{"compound": "KLa2InO5", "space_group": "I4/mcm, no. 140", "method": "r2SCAN meta-GGA", "unit cell volume (Z = 4) [Å³]": 588.6, "volume per atom [Å³]": 16.35}
{"compound": "TaRhNiMn", "space_group": "I-4m2", "method": "DFT (PBEsol)", "volume of the unit cell (8 atoms) [Å³]": 105.3, "volume per atom [Å³]": 13.16}
{"compound": "Ni2AgCuIn8", "space_group": "P422, no. 89", "method": "vdW-DF2", "volume of the conventional unit cell [Å³]": 286.6, "number of atoms in the cell": 12}
{"compound": "Pb2STe", "space_group": "R-3m, no. 166", "method": "r2SCAN meta-GGA", "unit cell volume (hexagonal axes) [Å³]": 366.3, "number of atoms in the cell": 12}